Computed values

## SrH(OH) (P21/m)
DFT-r2SCAN results
theoretical density: 3.11 g/cm3
energy above the convex hull of competing phases: 25 meV per atom
atomization energy per atom: 3.79 eV atom⁻¹

## orthorhombic Ag2GeTe2Se (Cmc21, No. 36)
DFT-HSE06 results
calculated direct band gap: 0.766 eV
hole effective mass (harmonic mean over directions): 0.700 m0

## S2BrCl (P1)
r2SCAN+rVV10 results
electron band mass: 2.00 m0

## trigonal CdZn3O4 (P3m1, No. 156), p-type transport
HSE06 + spin-orbit coupling results
largest ratio of power factor to scattering time at 300 K: 10 ×10¹⁰ W/(m K² s)
largest ratio of power factor to scattering time at 600 K: 19 ×10¹⁰ W/(m K² s)
largest ratio of power factor to scattering time at 900 K: 32 ×10¹⁰ W/(m K² s)

## orthorhombic Ca3YB24 (Cmmm, No. 65)
DFT-r2SCAN results
average volume per atom: 10.0 Å³/atom

## rhombohedral Ag3NSeO3 (0001) surface (R3c, No. 161), terminated by a half layer of Ag, with Se beneath and, on the other side, terminated by a half layer of Ag, with 3 O beneath
DFT-r2SCAN results
surface energy γ̄ (mean of top and bottom surfaces): 0.59 J m⁻²
directionally averaged mean tensile surface stress f: 0.0 N/m

## Y2O3, Cl migration by the interstitial mechanism, bixbyite, charge -1
RPA+ on HSE06's orbitals results
remark: this method missed its lab check
ΔEm for three-dimensional migration: 2.03 eV

## B1 PbTe, point defect Te_{Pb}, in the growth that favours it most
r2SCAN+rVV10 with HSE06 band edges results
remark: further charges may be stable
formation energy at the VBM for charge state +2: 0.04 eV
formation energy at the VBM for charge state +1: 0.56 eV
formation energy at the VBM for charge state 0: 1.30 eV
formation energy at the VBM for charge state -1: 1.99 eV
formation energy at the VBM for charge state -2: 2.54 eV